Task: estimate the r2SCAN result for La₃SnN (Pm-3m).
Answer: volume of the unit cell (5 atoms) 133.5 Å³

Q: What does PBEsol give for KAg₃F₆ (Cmmm)?
A: The volume of the unit cell is 325.7 Å³, the number of formula units Z is 2 and the volume per atom is 16.28 Å³.

Task: estimate the r2SCAN result for Ga₅PN₃Sb (Imm2).
Answer: volume of the unit cell (20 atoms) 315.4 Å³

Q: What does PET-OMAD-S (machine-learned potential) give for MgHgTe₂ (I-42d)?
A: The volume of the unit cell is 543.2 Å³ and the number of formula units Z is 4.

Q: What does MS-PBEl give for Hg₅S₃SeTe (R3m)?
A: The volume of the unit cell (hexagonal axes) is 866.6 Å³ and the number of atoms in the cell is 30.

Task: estimate the PBEsol result for NbMoCo₆ (P4/mmm).
Answer: volume of the unit cell 91.82 Å³ and number of formula units Z 1

Task: estimate the r2SCAN result for Y₂Fe₂Ga₂C (C2/m).
Answer: volume of the unit cell 235.8 Å³ and number of atoms in the cell 14

Q: What does r2SCAN give for Ru₃Pd (P-6m2)?
A: The volume of the unit cell (4 atoms) is 55.44 Å³.

Task: estimate the PBEsol result for AlNO4 (I-4).
Answer: volume of the unit cell (12 atoms) 130.9 Å³ and volume per atom 10.91 Å³

Task: estimate the MACE-MPA-0 (machine-learned potential) result for Au₂CdGeSe₂Te₂ (Fmm2).
Answer: volume of the unit cell 957.1 Å³ and number of atoms in the cell 32

Task: estimate the r2SCAN result for Ni₄GeSi₃ (Pm).
Answer: volume of the unit cell (8 atoms) 97.99 Å³ and volume per atom 12.25 Å³

Q: What does MACE-MPA-0 (machine-learned potential) give for MgSnS₂ (P4/mmm)?
A: The volume of the unit cell is 87.41 Å³ and the number of formula units Z is 1.

Task: estimate the PBEsol result for In₂Al₃AsSb₄ (R3m).
Answer: volume of the unit cell (hexagonal axes) 898.4 Å³, number of formula units Z 3 and volume per atom 29.95 Å³

Task: estimate the PBE result for trirutile Al₂TeO₆.
Answer: volume of the unit cell (Z = 2) 179.6 Å³ and volume per atom 9.980 Å³

Q: What does BEEF-vdW give for Sr₂AsCl (R-3m)?
A: The volume of the unit cell (hexagonal axes, Z = 3) is 391.4 Å³.

Task: estimate the r2SCAN+U result for ZnNiMnO(PO₄)₂ (Pnma).
Answer: volume of the unit cell 635.0 Å³ and number of atoms in the cell 56

Task: estimate the r2SCAN result for LaCoBN (P4/nmm).
Answer: volume of the unit cell (8 atoms) 102.1 Å³

Q: What does r2SCAN give for α-Rh₂As?
A: The volume of the unit cell (Z = 4) is 184.3 Å³.

Q: What does r2SCAN+rVV10 give for Ca₂Rh₃Cu (R-3m)?
A: The volume of the unit cell (hexagonal axes) is 306.5 Å³ and the number of formula units Z is 3.

Q: What does HSE06 give for Ti₆PdIn (Pm-3)?
A: The volume of the unit cell is 134.7 Å³ and the number of formula units Z is 1.

Task: estimate the PBE result for Fe2CuNi5 (Pmmm).
Answer: volume of the unit cell 90.21 Å³ and number of formula units Z 1

Task: estimate the HSE06 result for Cs3CoFe3O8 (P1).
Answer: volume of the unit cell (Z = 1) 289.3 Å³

Q: What does HSE06 give for B2 NdCd (remark: doubtful: the run may have ended in a false, metastable or unconverged electronic or spin state)?
A: The volume of the unit cell is 64.36 Å³ and the number of atoms in the cell is 2.

Q: What does RPBE give for 4H-SiC (P63mc)?
A: The volume of the unit cell (Z = 4) is 85.51 Å³.

Q: What does PBE give for Mn₄Ir₇Ge₆ (Im-3m)?
A: The volume of the unit cell (34 atoms) is 524.3 Å³ and the volume per atom is 15.42 Å³.

Q: What does PBEsol give for WMo₃N₄ (P-3m1)?
A: The volume of the unit cell is 78.80 Å³ and the number of formula units Z is 1.

Task: estimate the r2SCAN result for BaSrBi2S5 (Cm).
Answer: volume of the unit cell (18 atoms) 531.6 Å³

Task: estimate the PBEsol result for Zr₃IrNi₂Zn₃ (P-62m).
Answer: volume of the unit cell 139.9 Å³, number of atoms in the cell 9 and volume per atom 15.54 Å³

Task: estimate the r2SCAN+rVV10 result for rocksalt barium oxide (Fm-3m).
Answer: volume of the unit cell (Z = 4) 168.0 Å³ and volume per atom 21.00 Å³

Q: What does PBEsol give for In4PAs2Sb (P-42m)?
A: The volume of the unit cell (8 atoms) is 232.4 Å³.

Task: estimate the HSE06 result for W₄Si₃Ge₅ (Imm2).
Answer: volume of the unit cell 344.2 Å³ and number of formula units Z 2

Q: What does r2SCAN give for V₂RhIr₉ (P4/mmm)?
A: The volume of the unit cell (12 atoms) is 166.9 Å³.